Calculated properties

Calculations on monoclinic ordered Sr0.5Ca0.5SiN2 (space group No. 4) with r2SCAN meta-GGA yield a theoretical E_gap of 3.96 eV.
Calculations on hexagonal AuAg2Sn (space group No. 187) with r2SCAN meta-GGA yield a theoretical E_gap of 0.00 eV.